AFQMC on cohesion (with the RPA's size correction) gives Li2HgGeSe4 (I-42m) an auxiliary-field QMC cohesive energy E_coh of 3.047 eV atom⁻¹ and a fraction of the cohesive energy due to electron correlation of 42 %.

AFQMC on cohesion (with the RPA's size correction) gives half-Heusler CdLiSb an auxiliary-field QMC cohesive energy E_coh of 2.33 eV atom⁻¹ and a fraction of the cohesive energy due to electron correlation of 51 %.

AFQMC on cohesion (with the RPA's size correction) predicts that MgCdTeSe (R3m) has an auxiliary-field QMC cohesive energy E_coh of 2.87 eV atom⁻¹ and a fraction of the cohesive energy due to electron correlation of 36 %.

AFQMC on cohesion (with the RPA's size correction) gives CaCs2Br4 (#139) an auxiliary-field QMC cohesive energy E_coh of 3.50 eV atom⁻¹ and a fraction of the cohesive energy due to electron correlation of 24.3 %.